Simulation summary

Pb2ZrTiO6 (space group P4mm); LDA+U (remark: doubtful: it relaxed to a cell whose proportions differ from the given one's by over 8%); cell volume: 131.1 Å³; number of atoms in the cell: 10; volume per atom: 13.11 Å³
orthorhombic ordered Zn0.5Cd0.5At2 (space group P2221); PBEsol; cell volume (12 atoms): 492.7 Å³; volume per atom: 41.06 Å³
monoclinic Rb2U3MoO12 (space group C2/m); r²SCAN+U; cell volume: 653.8 Å³; number of formula units Z: 2
Rb7Au5O2 (space group Immm); r2SCAN; cell volume: 878.6 Å³; number of formula units Z: 2
tetragonal YScGe (space group P4/nmm); PET-OMat-S (machine-learned potential); cell volume (Z = 2): 140.1 Å³; volume per atom: 23.35 Å³
half-Heusler TiCoSb (space group F-43m); PET-OMat-S (machine-learned potential); cell volume (12 atoms): 204.5 Å³
Hf4InGaC2 (space group P-6m2); SevenNet-0 (machine-learned potential); cell volume: 138.5 Å³; number of atoms in the cell: 8
hcp rhodium (space group P63/mmc); PET-OMat-S (machine-learned potential); cell volume: 28.26 Å³; number of atoms in the cell: 2
orthorhombic Hf2O(AsO4)2 (space group Cmce); r2SCAN; cell volume (52 atoms): 733.7 Å³; volume per atom: 14.11 Å³
WRh3 (space group P63/mmc); PET-OMat-S (machine-learned potential); cell volume: 114.6 Å³; number of formula units Z: 2
hexagonal Fe6AlGe2 (space group P-62m); r2SCAN (remark: doubtful); cell volume (9 atoms): 113.2 Å³; volume per atom: 12.58 Å³
orthorhombic Fe2Co3Ni3B4 (space group Amm2); MACE-MPA-0 (machine-learned potential); cell volume: 211.3 Å³; number of atoms in the cell: 24; volume per atom: 8.806 Å³